Calculated properties

aluminum nitride (AlN), neutral interstitial hydrogen atom, 48-atom supercell, Al-rich conditions
functional: r2SCAN meta-GGA
defect formation energy: 2.98 eV

Ag2K2SeTe (P4mm, tetragonal), neutral potassium self-interstitial, 24-atom supercell, referenced to the pure elements
functional: PBE+D4
remark: doubtful: it includes the strain energy of another functional's geometry
defect formation energy: 1.94 eV